Computed values

crystal, symmetry, theory, result
C5H4O2, Pna2_1, HSE06, calculated energy band gap 4.01 eV
F-43m ZnS(100) on Amm2 KNbO3(010), -, r²SCAN+rVV10, ideal work of separation 1.21 J/m^2; minimum atom–atom distance between film and substrate 1.95 Å; interface dipole barrier 1.89 eV